Simulation summary

Within r²SCAN+U, MoCa2O4 [Pbca] is found to have a distance to the next valence band of its spin of 0.00 eV.